Compound	Symmetry	Method	Result
Pd6Zn2Si	P-62m	DFT (r2SCAN)	interband ε2 (0.5 eV) 68; interband ε2 (0.75 eV) 45; interband ε2 (1 eV) 26; interband ε2 (1.25 eV) 22; interband ε2 (1.5 eV) 18; interband ε2 (2 eV) 14
NiAuZn4	C2/m	DFT (r2SCAN)	interband ε2 (0.5 eV) 67; interband ε2 (0.75 eV) 39; interband ε2 (1 eV) 22; interband ε2 (1.25 eV) 14; interband ε2 (1.5 eV) 12; interband ε2 (2 eV) 18
ordered Ba2.5Sr0.5As2	Immm	r2SCAN+rVV10	interband ε2 (0.5 eV) 0.67; interband ε2 (0.75 eV) 0.61; interband ε2 (1 eV) 1.0; interband ε2 (1.25 eV) 1.3; interband ε2 (1.5 eV) 2.0; interband ε2 (2 eV) 4.8
CaNbO3	R3c	DFT (r2SCAN)	interband ε2 (3 eV) 0.69; interband ε2 (5 eV) 1.5
Ba2CaLaSe4	P2/m	r2SCAN+rVV10	interband ε2 (3 eV) 0.21; interband ε2 (5 eV) 6.0
La4NiIr3	Pmm2	DFT (r2SCAN)	interband ε2 (3 eV) 16; interband ε2 (5 eV) 8.4
LaPd2Au	Pmma	DFT (r2SCAN)	interband ε2 (0.5 eV) 63; interband ε2 (0.75 eV) 43; interband ε2 (1 eV) 32; interband ε2 (1.25 eV) 27; interband ε2 (1.5 eV) 23; interband ε2 (2 eV) 18
TmCr2Si2	I4/mmm	DFT (r2SCAN)	interband ε2 (3 eV) 19; interband ε2 (5 eV) 7.3
AgPtSe4	Imma	r2SCAN+rVV10	interband ε2 (0.5 eV) 2.1; interband ε2 (0.75 eV) 3.7; interband ε2 (1 eV) 6.6; interband ε2 (1.25 eV) 7.2; interband ε2 (1.5 eV) 5.6; interband ε2 (2 eV) 14
BaNiAl9	P63/mmc	DFT (r2SCAN)	interband ε2 (3 eV) 18; interband ε2 (5 eV) 4.6
ScCu6Ga6	Immm	DFT (r2SCAN)	interband ε2 (0.5 eV) 68; interband ε2 (0.75 eV) 46; interband ε2 (1 eV) 40; interband ε2 (1.25 eV) 32; interband ε2 (1.5 eV) 28; interband ε2 (2 eV) 24
Y6InGe2Te3	C2/m	r2SCAN+rVV10	interband ε2 (3 eV) 9.4; interband ε2 (5 eV) 9.0
ScZrPd6	P4/mmm	DFT (r2SCAN)	interband ε2 (0.5 eV) 4.6; interband ε2 (0.75 eV) 9.2; interband ε2 (1 eV) 2.7; interband ε2 (1.25 eV) 1.3; interband ε2 (1.5 eV) 11; interband ε2 (2 eV) 39
La3Pd2Cu4	C2/m	DFT (r2SCAN)	interband ε2 (0.5 eV) 43; interband ε2 (0.75 eV) 42; interband ε2 (1 eV) 38; interband ε2 (1.25 eV) 29; interband ε2 (1.5 eV) 18; interband ε2 (2 eV) 9.2
Mg3PtBi	P21/m	DFT (r2SCAN)	interband ε2 (0.5 eV) 20; interband ε2 (0.75 eV) 15; interband ε2 (1 eV) 16; interband ε2 (1.25 eV) 18; interband ε2 (1.5 eV) 20; interband ε2 (2 eV) 25
Mg2PdPt	I4/mmm	DFT (r2SCAN)	interband ε2 (3 eV) 9.1; interband ε2 (5 eV) 4.4